Within PET-OMat-S (machine-learned potential), CaNi2Al (R-3m) is found to have a mean atomic volume of 18.2 Å³ per atom.
Within r²SCAN, Ca3Pd4Ga2 (C2/m) is found to have an unscreened Drude plasma energy of 4.69 eV, a smallest principal value of unscreened ħω_p of 2.82 eV, a lowest volume plasmon energy Ep of 10.90 eV, a LSPR quality factor −ε′/ε″ (λ = 633 nm) of 0.89, a total solar absorptance of an opaque surface of 35 % and a T_vis of a 10 nm film of 46 %.
Ir2Ti(110) (Immm) was studied in r²SCAN, where its surface energy per unit area equals 2.00 J m-2.
Within SevenNet-0 (machine-learned potential), trichromium silicide (Fm-3m) (ε_[001] = -1.6%, uniaxial) is found to have a lowest optical phonon frequency at Γ (imaginary shown as negative) of 60.41 1/cm.
Within MACE-MPA-0 (machine-learned potential), SrSiO3 (Pm-3m) is found to have a lowest optical phonon frequency at Γ (imaginary shown as negative) of 241.2 1/cm.
Within HSE06 + spin-orbit coupling, holes in the valence band of AsIn3P2 (Cc) is found to have a S at carrier concentration 1e+18 cm⁻³ and T = 900 K of 650 μV K⁻¹, a S at carrier concentration 1e+19 cm⁻³ and T = 900 K of 458 μV K⁻¹, a S at carrier concentration 1e+20 cm⁻³ and T = 900 K of 268 μV K⁻¹ and a S at carrier concentration 1e+21 cm⁻³ and T = 900 K of 110 μV K⁻¹.
strontium dithionate (R3) was studied in r2SCAN+rVV10, where its 3p-projected electron count per S site in the occupied bands equals 1.7, its occupied S 3p band center relative to the valence band maximum equals -6.48 eV, its 2p-projected electron count per O site in the occupied bands equals 4.9 and its occupied O 2p band center relative to the valence band maximum equals -2.86 eV.
Conduction electrons in Hf2O7Sr3 (Ccce) was studied in r2SCAN + spin-orbit coupling, where its S at carrier concentration 1e+18 cm⁻³ and T = 900 K equals -721 μV K⁻¹, its S at carrier concentration 1e+19 cm⁻³ and T = 900 K equals -523 μV K⁻¹, its S at carrier concentration 1e+20 cm⁻³ and T = 900 K equals -328 μV K⁻¹ and its S at carrier concentration 1e+21 cm⁻³ and T = 900 K equals -154 μV K⁻¹.
Ca3S4Sr (Cmmm) was studied in r²SCAN, where its conduction-band effective mass equals 0.45 m_e.
Bi3CaO13P3 (P2_1/m) was studied in r²SCAN, where its distance to the convex hull equals 95 meV/atom, its cohesive energy equals 4.97 eV/atom, its ρ equals 5.54 g/cc and its ΔEf with SOC equals -2.090 eV/atom.
A substitutional As impurity at the Sn site (site 2 of 2) in Si3Sn (P-4m2) (site fraction 1/6) was studied in r²SCAN, where its substitution energy E_sub equals 0.15 eV.
Within PET-MAD-S 1.6 (machine-learned potential), Cs2InSb (Amm2) is found to have a mean atomic volume of 48.1 Å³ per atom.